Computed values

Calculations on K₄Pa₃USe₈ [R3̄m] with r2SCAN+rVV10 yield a states at Fermi level with spin-orbit coupling of 0.54 per eV per atom. With r2SCAN, we obtain for Li₅Hg₃ [Cmmm] a states at Fermi level with spin-orbit coupling of 0.34 per eV per atom.